Computed values

At the DFT-PBEsol level, KAgC2 (potassium silver carbide) (space group P4/mmm, #123) shows a unit-cell volume (4 atoms) of 93.93 Å³.
At the DFT-r2SCAN level, SrHfTeO6 (space group P312, #149) shows a conventional cell volume of 132.8 Å³ and a number of atoms in the cell of 9.